1. ZnCu3 in P4/mmm, #123: r2SCAN+SOC density of states within about 0.2 eV of the Fermi level 0.280 states/eV per atom, mean Fermi velocity 10.02 10⁵ m/s
2. Sc6CuAuIn4 in I4/mmm, +1.5% biaxial strain in the (001) plane: MACE-MPA-0 (machine-learned potential) lowest optical phonon at the zone centre (negative if imaginary) -30.20 cm⁻¹